Calculated properties

Al₂Ga₄LuYb (space group P4/mmm, No. 123) by r²SCAN => energy above competing phases 36 meV/atom, cohesive energy 3.59 eV/atom, states at Fermi level 0.31 per eV per atom
Be₃Na₂O₄ (space group C2, No. 5) by r²SCAN => energy above competing phases 49 meV/atom
LaBiO2Cl2 (space group Pmma) by r2SCANh => energy above competing phases -15 meV/atom
VCa₂N₃ (space group Cmc2₁, No. 36) by PBE => energy above competing phases 37 meV/atom
ordered K₀.₅Li₀.₅N₃ (space group C2/c, No. 15) by r²SCAN => energy above competing phases 38 meV/atom
CuCs₃Br₂F₃ (space group P1̄, No. 2) by r²SCAN => energy above competing phases 38 meV/atom
Pt₂IrHf (space group Cmcm, No. 63) by r²SCAN => energy above competing phases 35 meV/atom
AgSrO₂ (space group P4/mmm, No. 123) by r²SCAN => energy above competing phases -7 meV/atom, states at Fermi level 0.15 per eV per atom